Zr33.33O66.67 glass, Ge substitutional on Zr (GeZr), avg. over sites by HSE (remark: this method failed its lab check; a learned potential made the glass) => U_eff (q = -1) -1.58 eV
Si40N40O20 glass, Se substitutional on N (SeN), avg. over sites by HSE (remark: this method failed its lab check in oxides; a learned potential made the glass; only 1 of 6 sites gave a value) => U_eff (q = +1) 2.86 eV
In40O60 glass, interstitial Ni (Ni_i), avg. over sites by HSE (remark: this method failed its lab check; a learned potential made the glass; only 2 of 6 sites gave a value) => U_eff (q = +2) 1.62 eV
La40O60 glass, interstitial H (H_i), avg. over sites by HSE (remark: this method failed its lab check; a learned potential made the glass) => U_eff (q = 0) -2.00 eV